When a random solid solution of (BixIn1−x)2Se3 (x = 0.861) in R-3m, No. 166 is calculated with HSE06 hybrid DFT, the computed gap bowing is -1.70 eV.